| Crystal | Symmetry | Method | E_g^dir (r2SCAN starting bands) [eV] |
|---|---|---|---|
| monoclinic HgSi2O5 | C2, #5 | r2SCAN meta-GGA | 4.21 |
| hexagonal Ra2CuSbF2 | P63/mmc, #194 | r2SCAN meta-GGA | 0.41 |